r2SCAN gives CuAu-ordered GaAlN2 [P-4m2] an elastic stiffness constant C11 of 406 GPa, an elastic stiffness constant C12 of 49.7 GPa, an elastic stiffness constant C13 of 157 GPa, an elastic stiffness constant C33 of 292 GPa, an elastic stiffness constant C44 of 175 GPa and an elastic stiffness constant C66 of 70.6 GPa.

r2SCAN gives Y4Ni3Pt [No. 6] an elastic stiffness constant C11 of 117 GPa, an elastic stiffness constant C12 of 89.3 GPa, an elastic stiffness constant C13 of 58.7 GPa, an elastic stiffness constant C22 of 114 GPa, an elastic stiffness constant C23 of 83.7 GPa and an elastic stiffness constant C33 of 107 GPa.

r²SCAN+U predicts that V4O5F7 [No. 1] has an elastic stiffness constant C11 of 77.7 GPa, an elastic stiffness constant C12 of 5.6 GPa, an elastic stiffness constant C13 of -10.0 GPa, an elastic stiffness constant C22 of 150 GPa, an elastic stiffness constant C23 of 34.3 GPa and an elastic stiffness constant C33 of 75.2 GPa.

r2SCAN gives RuIn3 [No. 136] an elastic stiffness constant C11 of 165 GPa, an elastic stiffness constant C12 of 63.9 GPa, an elastic stiffness constant C13 of 69.1 GPa, an elastic stiffness constant C33 of 122 GPa, an elastic stiffness constant C44 of 65.8 GPa and an elastic stiffness constant C66 of 63.1 GPa.